Computed values

orthorhombic Sc3Zr2TiCo6 (Cmmm) (+2.4% (001) biaxial strain) was studied in PET-OMat-S (machine-learned potential) (remark: without LO-TO splitting), where its maximum zone-center phonon frequency (no LO-TO splitting) equals 289 1/cm.
Within HSE06 hybrid DFT, hexagonal Mn4NiC2As (P-6m2) (remark: doubtful; without LO-TO splitting) is found to have a maximum zone-center phonon frequency (no LO-TO splitting) of 517 1/cm.